Computed values

| Compound | Space group | Functional | Result |
|---|---|---|---|
| RhFe5Hf6 | Immm | r²SCAN | Hf 5d partial density of states at the Fermi level per eV per Hf atom 0.31; Fe 3d partial density of states at the Fermi level per eV per Fe atom 0.37; Rh 4d partial density of states at the Fermi level per eV per Rh atom 0.25 |
| FeRu5Ga4 | P4/mmm | r²SCAN | Fe 3d partial density of states at the Fermi level per eV per Fe atom 0.41; Ru 4d partial density of states at the Fermi level per eV per Ru atom 1.46; Ga 4s partial density of states at the Fermi level per eV per Ga atom 0.008; Ga 4p partial density of states at the Fermi level per eV per Ga atom 0.13 |
| ordered Ta0.5Nb0.5Al | P4/mmm | r²SCAN | Ta 5d partial density of states at the Fermi level per eV per Ta atom 0.64; Nb 4d partial density of states at the Fermi level per eV per Nb atom 0.61; Al 3p partial density of states at the Fermi level per eV per Al atom 0.11 |
| GaCu5Si | Cmcm | r²SCAN | Cu 3d partial density of states at the Fermi level per eV per Cu atom 0.088; Ga 4s partial density of states at the Fermi level per eV per Ga atom 0.051; Ga 4p partial density of states at the Fermi level per eV per Ga atom 0.45; Si 3p partial density of states at the Fermi level per eV per Si atom 0.30 |
| PtMgTe2 | Immm | r2SCAN+rVV10 | Pt 5d partial density of states at the Fermi level per eV per Pt atom 0.068; Te 5s partial density of states at the Fermi level per eV per Te atom 0.001; Te 5p partial density of states at the Fermi level per eV per Te atom 0.12 |
| Au2AgMg8 | Immm | r²SCAN | Ag 4d partial density of states at the Fermi level per eV per Ag atom 0.023; Au 5d partial density of states at the Fermi level per eV per Au atom 0.032 |
| Y4PTeSe2 | P2/m | r2SCAN+rVV10 | Y 4d partial density of states at the Fermi level per eV per Y atom 0.61; P 3p partial density of states at the Fermi level per eV per P atom 0.053; Te 5s partial density of states at the Fermi level per eV per Te atom 0.004; Te 5p partial density of states at the Fermi level per eV per Te atom 0.067; Se 4p partial density of states at the Fermi level per eV per Se atom 0.068 |
| Nb3SrS6 | P6_3/mcm | r²SCAN | Sr 4d partial density of states at the Fermi level per eV per Sr atom 0.11; Nb 4d partial density of states at the Fermi level per eV per Nb atom 0.99; S 3p partial density of states at the Fermi level per eV per S atom 0.096 |
| Ca13Rh2 | P-1 | r²SCAN | Ca 3d partial density of states at the Fermi level per eV per Ca atom 0.64; Rh 4d partial density of states at the Fermi level per eV per Rh atom 0.10 |
| Pt4KB4 | I4/m | r²SCAN | Pt 5d partial density of states at the Fermi level per eV per Pt atom 0.27; B 2p partial density of states at the Fermi level per eV per B atom 0.27 |
| AlCu8Si2 | Immm | r²SCAN | Cu 3d partial density of states at the Fermi level per eV per Cu atom 0.094; Al 3p partial density of states at the Fermi level per eV per Al atom 0.36; Si 3p partial density of states at the Fermi level per eV per Si atom 0.40 |
| RhMg6Sb2 | P-62m | r²SCAN | Rh 4d partial density of states at the Fermi level per eV per Rh atom 0.20; Sb 5s partial density of states at the Fermi level per eV per Sb atom 0.020; Sb 5p partial density of states at the Fermi level per eV per Sb atom 0.47 |
| Ti3PtBe8 | R3m | r²SCAN | Ti 3d partial density of states at the Fermi level per eV per Ti atom 0.76; Pt 5d partial density of states at the Fermi level per eV per Pt atom 0.15 |
| Y8P3OSe4 | R-3m | r²SCAN | Y 4d partial density of states at the Fermi level per eV per Y atom 0.51; P 3p partial density of states at the Fermi level per eV per P atom 0.057; O 2p partial density of states at the Fermi level per eV per O atom 0.054; Se 4p partial density of states at the Fermi level per eV per Se atom 0.066 |
| PaLa3Cs4Se8 | R-3m | r2SCAN+rVV10 | La 5d partial density of states at the Fermi level per eV per La atom 0.67; La 4f partial density of states at the Fermi level per eV per La atom 0.041; Pa 6d partial density of states at the Fermi level per eV per Pa atom 0.59; Pa 5f partial density of states at the Fermi level per eV per Pa atom 2.44; Se 4p partial density of states at the Fermi level per eV per Se atom 0.038 |
| CrLi6H8 | Fm-3m | r²SCAN | Cr 3d partial density of states at the Fermi level per eV per Cr atom 0.66; H 1s partial density of states at the Fermi level per eV per H atom 0.058 |
| Sc4Ru3Al | R-3m | r²SCAN | Sc 3d partial density of states at the Fermi level per eV per Sc atom 0.47; Ru 4d partial density of states at the Fermi level per eV per Ru atom 0.28; Al 3p partial density of states at the Fermi level per eV per Al atom 0.38 |
| In2CuPd8 | C2/m | r²SCAN | Pd 4d partial density of states at the Fermi level per eV per Pd atom 0.36; Cu 3d partial density of states at the Fermi level per eV per Cu atom 0.14; In 5s partial density of states at the Fermi level per eV per In atom 0.059; In 5p partial density of states at the Fermi level per eV per In atom 0.30 |
| Pt3Rh2Mn | C2/c | r²SCAN | Mn 3d partial density of states at the Fermi level per eV per Mn atom 0.28; Rh 4d partial density of states at the Fermi level per eV per Rh atom 1.46; Pt 5d partial density of states at the Fermi level per eV per Pt atom 0.89 |
| Sr3Mg2Cu4 | C2/m | r²SCAN | Sr 4d partial density of states at the Fermi level per eV per Sr atom 0.65; Cu 3d partial density of states at the Fermi level per eV per Cu atom 0.057 |
| Rh2Pt | P-3m1 | r²SCAN | Rh 4d partial density of states at the Fermi level per eV per Rh atom 1.61; Pt 5d partial density of states at the Fermi level per eV per Pt atom 1.13 |
| NaAuGa3 | I4mm | r²SCAN | Au 5d partial density of states at the Fermi level per eV per Au atom 0.11; Ga 4s partial density of states at the Fermi level per eV per Ga atom 0.074; Ga 4p partial density of states at the Fermi level per eV per Ga atom 0.44 |
| Pt5HfAs | P4/mmm | r²SCAN | Hf 5d partial density of states at the Fermi level per eV per Hf atom 0.17; Pt 5d partial density of states at the Fermi level per eV per Pt atom 0.29; As 4s partial density of states at the Fermi level per eV per As atom 0.095; As 4p partial density of states at the Fermi level per eV per As atom 0.34 |
| Ga3Cu2Y3 | Cmcm | r²SCAN | Y 4d partial density of states at the Fermi level per eV per Y atom 0.68; Cu 3d partial density of states at the Fermi level per eV per Cu atom 0.11; Ga 4s partial density of states at the Fermi level per eV per Ga atom 0.024; Ga 4p partial density of states at the Fermi level per eV per Ga atom 0.52 |
| In2NiSr2 | C2/m | r²SCAN | Sr 4d partial density of states at the Fermi level per eV per Sr atom 0.41; Ni 3d partial density of states at the Fermi level per eV per Ni atom 0.51; In 5s partial density of states at the Fermi level per eV per In atom 0.035; In 5p partial density of states at the Fermi level per eV per In atom 0.60 |
| AgNi4Sc | F-43m | r²SCAN | Sc 3d partial density of states at the Fermi level per eV per Sc atom 0.54; Ni 3d partial density of states at the Fermi level per eV per Ni atom 0.87; Ag 4d partial density of states at the Fermi level per eV per Ag atom 0.038 |
| NiLiRb2Cl6 | P-3m1 | r2SCAN+U+rVV10 | Ni 3d partial density of states at the Fermi level per eV per Ni atom 0.37; Cl 3p partial density of states at the Fermi level per eV per Cl atom 0.33 |
| Bi6GaCa5 | C2/m | r2SCAN+rVV10 | Ca 3d partial density of states at the Fermi level per eV per Ca atom 0.24; Ga 4s partial density of states at the Fermi level per eV per Ga atom 0.060; Ga 4p partial density of states at the Fermi level per eV per Ga atom 0.34; Bi 6s partial density of states at the Fermi level per eV per Bi atom 0.030; Bi 6p partial density of states at the Fermi level per eV per Bi atom 0.52 |
| Al4MnLa | Pmma | r²SCAN | La 5d partial density of states at the Fermi level per eV per La atom 0.32; La 4f partial density of states at the Fermi level per eV per La atom 0.062; Mn 3d partial density of states at the Fermi level per eV per Mn atom 0.49; Al 3p partial density of states at the Fermi level per eV per Al atom 0.13 |
| Al6Pd3Co | P3m1 | r²SCAN | Co 3d partial density of states at the Fermi level per eV per Co atom 0.79; Pd 4d partial density of states at the Fermi level per eV per Pd atom 0.13; Al 3p partial density of states at the Fermi level per eV per Al atom 0.25 |
| Ga2Ru2La2C | C2/m | r²SCAN | La 5d partial density of states at the Fermi level per eV per La atom 0.51; La 4f partial density of states at the Fermi level per eV per La atom 0.056; Ru 4d partial density of states at the Fermi level per eV per Ru atom 0.41; Ga 4s partial density of states at the Fermi level per eV per Ga atom 0.025; Ga 4p partial density of states at the Fermi level per eV per Ga atom 0.34; C 2p partial density of states at the Fermi level per eV per C atom 0.19 |
| Al3CuRh2Zr3 | P-62m | r²SCAN | Zr 4d partial density of states at the Fermi level per eV per Zr atom 0.42; Rh 4d partial density of states at the Fermi level per eV per Rh atom 0.30; Cu 3d partial density of states at the Fermi level per eV per Cu atom 0.047; Al 3p partial density of states at the Fermi level per eV per Al atom 0.16 |